First-principles data

Ba2WO5 (space group Pnma), (001) surface
functional: r2SCAN
surface ionization potential (IP): 3.92 eV

K4P2O7 (space group P63/mmc), (10-10) surface, ending in 2 K (out of K2P2O) over 2 O, P2O (out of K2P2O) and 4 O, from the bulk band edges
functional: HSE06
surface ionization potential (IP): 5.86 eV

ordered GaSb$_{0.25}$As$_{0.75}$ (space group P$\bar{4}$3m), (1 0 0) surface plane, top layer a half layer of As, then 2 Ga, from the bulk band edges
functional: HSE06
surface ionization potential (IP): 5.19 eV

PbCd3Se2Te2 (space group Amm2), (010) surface, 10.1 Å film
functional: r2SCAN
surface ionization potential (IP): 5.41 eV

Zn2InSbO6 (space group R3), (11-20) surface, ending in 2 O over O, from the bulk band edges
functional: HSE06
surface ionization potential (IP): 8.50 eV

N1 O2 (space group Pnma), (0 0 1) surface plane
functional: r2SCAN+rVV10
surface ionization potential (IP): 6.73 eV

Gd1 Rb1 Se2 (space group R$\bar{3}$m), (0001) surface plane, top layer a half layer of Rb, then Se, from the bulk band edges
functional: r2SCAN+rVV10
surface ionization potential (IP): 1.86 eV

Cs1 F6 Hg1 Na1 (space group P312), (11$\bar{2}$0) surface plane, d$_{slab}$ = 5.9 Å
functional: r2SCAN
surface ionization potential (IP): 7.91 eV

Ca3La2Si4 (space group P21/c), (11-1) surface, ending in half a plane of Ca over La, from the bulk band edges
functional: HSE06
surface ionization potential (IP): 2.27 eV

Ba1 Cu2 S4 Sn1 (space group P3$_{1}$21), (10$\bar{1}$1) surface plane, top layer a half layer of Ba, then S, from the bulk band edges
functional: r2SCAN
surface ionization potential (IP): 3.81 eV

As2 Cd2 Sr1 (space group P$\bar{3}$m1), (10$\bar{1}$1) surface plane
functional: r2SCAN+rVV10
surface ionization potential (IP): 3.96 eV

Bi4 F2 O1 Sr8 (space group I4/mmm), (1 0 1) surface plane, top layer Sr, then Bi, Sr and F, from the bulk band edges
functional: HSE06
surface ionization potential (IP): 2.92 eV

B1 Ca1 H3 Ni1 O10 P2 (space group C2/c), (1 1 $\bar{1}$) surface plane, top layer O (out of HO), then O, from the bulk band edges
functional: HSE06
surface ionization potential (IP): 8.02 eV

Sc2Se3 (space group C2/c), (131) surface, ending in Sc2Se3 over Sc2Se3, from the bulk band edges
functional: r2SCAN
surface ionization potential (IP): 5.38 eV

K1 Nb3 O8 (space group Cmcm), (0 1 0) surface plane, top layer K, then 2 O, from the bulk band edges
functional: HSE06
surface ionization potential (IP): 6.73 eV

ordered GeSe$_{1.5}$S$_{0.5}$ (space group Cm), (4 0 $\bar{1}$) surface plane, top layer Se, then S, from the bulk band edges
functional: HSE06
surface ionization potential (IP): 6.59 eV

MnFe(PO4)2 (space group Pmn21), (100) surface, ending in 2 O over MnFeP2O4, from the bulk band edges
functional: HSE06
surface ionization potential (IP): 9.16 eV

cubic antiperovskite Sr$_{3}$SnO, (1 1 0) surface plane
functional: r2SCAN
surface ionization potential (IP): 1.78 eV

Ag1 F6 O2 S1 Sb1 (space group P2$_{1}$/c), (0 1 0) surface plane, top layer O (out of SO), then F, F, O, S (out of SO) and 2 F, from the bulk band edges
functional: HSE06
surface ionization potential (IP): 9.20 eV

Re2SSeTe2, Po substituting for S in a sheet, 1 in 6
functional: HSE06
remark: doubtful: the cell isn't fully relaxed
ionization potential (IP): 5.47 eV

Cd1 Mg1 Te3 Zn1 (space group Imm2), (0 1 0) surface plane, d$_{slab}$ = 8.9 Å
functional: mTASK
surface ionization potential (IP): 5.71 eV

Ni7Ga2O10 (space group P-1), (1-13) surface
functional: r2SCAN
surface ionization potential (IP): 4.88 eV

I1 O1 Rb3 (space group P6$_{3}$/mmc), (11$\bar{2}$0) surface plane, d$_{slab}$ = 7.7 Å
functional: LDA
surface ionization potential (IP): 2.70 eV

Ca1 F4 Pd1 (space group I4/mcm), (1 1 2) surface plane, top layer F, then 2 F, from the bulk band edges
functional: r2SCAN
surface ionization potential (IP): 6.16 eV